Simulation summary

Task: estimate the revTPSS result for Sr₄MgSe₅ (R3̄m).
Answer: theoretical band gap 2.21 eV

Task: estimate the HSE06 result for Mg₃Cd₂ZnSe₆ (P4̄m2).
Answer: theoretical band gap 2.56 eV